Calculated properties

Within r2SCAN+rVV10, Ba$_{3}$Al$_{2}$As$_{4}$ (Pnma) (T = 600 K) is found to have a 3rd-order/2nd-order force ratio in percent for thermal displacements with classical statistics of 29, a percent of heat-carrying phonon scattering due to four-phonon processes of 9 and a percentage of lattice thermal conductivity from wave-like tunnelling of 26.

Ti$_{6}$SiC$_{4}$ (Cmcm) was studied in r2SCAN, where its silicon electric field gradient (V$_{zz}$) equals 2.53 ×10²¹ V/m² and its asymmetry parameter of the electric field gradient at Si equals 0.22.

Ba$_{2}$AgGe$_{2}$Si (Fmmm) was studied in r2SCAN, where its interband ε$_{2}$ at 0.5 eV equals 11, its interband ε$_{2}$ at 0.75 eV equals 25, its interband ε$_{2}$ at 1 eV equals 16, its interband ε$_{2}$ at 1.25 eV equals 13, its interband ε$_{2}$ at 1.5 eV equals 13 and its interband ε$_{2}$ at 2 eV equals 15.

Within r2SCAN+rVV10 with HSE06 band edges, P42/mnm TiO2(110) on Fm-3m Li3Sb(110) is found to have an E$_{v}$(film) - E$_{v}$(substrate) of -3.09 eV and an E$_{c}$(film) - E$_{c}$(substrate) of -0.740 eV.

ordered Si$_{0.5}$Ge$_{0.25}$Sn$_{0.25}$ (P3m1) (under an applied pressure of 1.5 GPa) was studied in OFR2, where its volume equals 23 A^3/atom.

W2Al2S7O (Imm2) was studied in PET-OMAD-S (machine-learned potential), where its highest phonon frequency at q = 0 for the cell used in the calculation equals 520.3 cm-1.

Within r2SCAN shifted to the HSE06 gap, PtAsP (P2$_{1}$3) is found to have a direct optical absorption coefficient α at λ = 589 nm of 21 per μm and an ideal PCE at 0.5 μm absorber thickness (direct transitions only) of 14.8 %.

Se on Cl's site in ICl3 (P21/c) (site 4e at 0.29 0.08 0.32, in equilibrium with the phases into which the crystal would decompose) was studied in r2SCAN+rVV10 with HSE06 band edges, where its midgap formation energy equals 3.29 eV.

Within r2SCAN with HSE06 band edges, the interface between Er$_{3}$Si$_{5}$ and Si(111), with interfacial Ge (remark: this method failed its lab check; 4f levels left out) is found to have an n-type Schottky barrier of 0.16 eV and a p-type Schottky barrier of 0.96 eV.

Li3SmAs2 (P-3m1) was studied in r2SCAN, where its ΔE$_{f}$ equals -1.2 eV atom⁻¹.

LaMg$_{5}$Ru$_{2}$ (P4$_{2}$/ncm) was studied in r2SCAN, where its magnitude of e²qQ/h at the Ru site equals 127 MHz and its maximum ruthenium nuclear quadrupole resonance (NQR) frequency equals 35.2 MHz.

Ba2CaF6 (Immm) was studied in r2SCAN, where its ΔE$_{f}$ equals -4.2 eV atom⁻¹.

a tetragonal AgInTe$_{2}$(110)/tetragonal ZnSnSb$_{2}$(110) stack was studied in HSE06 (remark: not checked against measurements), where its E$_{v}$(film) - E$_{v}$(substrate) equals -0.55 eV and its E$_{c}$(film) - E$_{c}$(substrate) equals -0.11 eV.

CeCr2Al20 (Fd-3m) was studied in r2SCAN, where its Fermi-level density of states equals 0.46 per eV per atom.

Within r2SCAN+U ΔSCF, scaled to measurement, perovskite gadolinium scandate is found to have an estimated lowest 4f→5d absorption energy of Ce³⁺ of 3.57 eV.

Within HSE06 with spin–orbit coupling, p-type carriers in spinel AgIn$_{5}$S$_{8}$ is found to have a Seebeck coefficient (1e+18 cm⁻³ doping, 900 K) of 66 uV/K, a Seebeck coefficient (1e+19 cm⁻³ doping, 900 K) of 598 uV/K, a Seebeck coefficient (1e+20 cm⁻³ doping, 900 K) of 417 uV/K and a Seebeck coefficient (1e+21 cm⁻³ doping, 900 K) of 216 uV/K.

Within r2SCAN, MoRh$_{4}$ (I4/m) is found to have a 400–700 nm absorption cross section per volume of a sphere in water in the small-particle limit of 6.4 μm²/μm³ and a 700–1350 nm absorption cross section per volume of a sphere in water in the small-particle limit of 1.9 μm²/μm³.

Within r2SCAN+U and HSE06, Ba2CoRuO6 (C2/m) is found to have a highest polar longitudinal optical phonon frequency of 715 cm-1.

Within r2SCAN+rVV10, NaCeBr$_{4}$ (C2/m) is found to have a sodium electric field gradient (V$_{zz}$) of 0.39 ×10²¹ V/m², an asymmetry parameter of the electric field gradient at Na of 0.59, a magnitude of e²qQ/h at the Na site of 0.992 MHz and a maximum sodium nuclear quadrupole resonance (NQR) frequency of 0.524 MHz.

YbFe$_{2}$ (P6$_{3}$/mmc) was studied in r2SCAN, where its distance between nearest iron atoms equals 2.42 Å and its distance between the nearest ytterbium and iron atoms equals 3.07 Å.

Ca$_{2}$Te$_{3}$O$_{8}$ (C2/c) was studied in r2SCAN, where its mean atoms-in-molecules (AIM) charge on Ca equals 1.63 e, its mean atoms-in-molecules (AIM) charge on Te equals 2.34 e and its mean atoms-in-molecules (AIM) charge on O equals -1.29 e.

Within r2SCAN, Y$_{3}$IrAl$_{3}$Sn$_{2}$ (P$\bar{6}$2m) is found to have a Fermi-level density of states of 0.24 per eV per atom.

monoclinic CuAl(11$\bar{2}$) deposited on rhombohedral KYS$_{2}$(10$\bar{1}$4) was studied in r2SCAN+rVV10 with HSE06 band edges (remark: this method failed a lab check: a barrier's change between two metals on one substrate), where its n-type Schottky barrier equals 0.845 eV and its p-type Schottky barrier equals 2.41 eV.

CaMg5 (F-43m) was studied in r2SCAN, where its interband ε$_{2}$ at 3 eV equals 2.7 and its interband ε$_{2}$ at 5 eV equals 1.7.